DFT results

A-type Y2O3 [P-3m1], C on O's site, site 1a at 0 0 0, in the growth that favours it most by r²SCAN with HSE06 band edges (remark: further charges may be stable) => ΔE_f(q = -2) with the Fermi energy at the VBM 9.24 eV